GGA-PBEsol gives In5BP3Sb3 [P3m1] a volume of the unit cell of 324.8 Å³ and a number of formula units Z of 1.

HSE predicts that rhombohedral CuInSi2O6 [R32] has a cell volume (hexagonal axes) of 261.5 Å³, a number of atoms in the cell of 30 and a volume per atom of 8.718 Å³.

HSE gives Ca2Nb2O7 [Cc] a unit cell volume of 567.2 Å³ and a number of formula units Z of 4.

GGA-PBEsol gives Li6YLuAs4 [C2/m] a volume of the conventional unit cell of 400.2 Å³, a number of formula units Z of 2 and a volume per atom of 16.67 Å³.

HSEsol predicts that monoclinic LiBa24Sb6I29 [C2/m] has a volume of the conventional unit cell (120 atoms) of 5963 Å³ and a volume per atom of 49.69 Å³.

r²SCAN predicts that rhombohedral tungsten(III) chloride (WCl3) [R-3c] (remark: doubtful: a missing or small moment may come from starting with too little spin, or none) has a unit cell volume (hexagonal axes) of 506.2 Å³ and a number of formula units Z of 6.

PET-OMat-S (machine-learned potential) predicts that monoclinic Ag2ZnGeSe2Te2 [C2] has a unit cell volume (16 atoms) of 456.7 Å³.

HSE predicts that zinc-blende InP [F-43m] has a unit cell volume (8 atoms) of 205.5 Å³.

SCAN gives SnGeSi [P3m1] a unit cell volume of 154.4 Å³ and a number of formula units Z of 2.

r²SCAN gives rhombohedral BaBi2Sc2O7 [R32] a cell volume V (hexagonal axes) of 732.2 Å³ and a number of atoms in the cell of 36.

r²SCAN gives monoclinic AgGaAl4 [P2_1/m] a volume of the conventional unit cell (Z = 2) of 196.3 Å³.

r²SCAN gives CuSn2SeS3 [R-3m] a volume of the unit cell (hexagonal axes) of 926.9 Å³ and a number of formula units Z of 6.

r²SCAN predicts that monoclinic Sr2MnOsO6 [C2/m] has a cell volume V of 240.4 Å³ and a number of formula units Z of 2.

MACE-MPA-0 (machine-learned potential) predicts that monoclinic RbTlBi2O4 [C2] has a unit-cell volume of 405.5 Å³ and a number of formula units Z of 2.

r²SCAN gives Ca2IrZn3Ge4 [P-4m2] a volume of the unit cell of 186.4 Å³ and a number of atoms in the cell of 10.

PBE+D3(BJ) gives rhombohedral silver aluminum sulfide (AgAlS2) [R3m] a volume of the conventional unit cell (hexagonal axes) of 219.5 Å³, a number of formula units Z of 3 and a volume per atom of 18.29 Å³.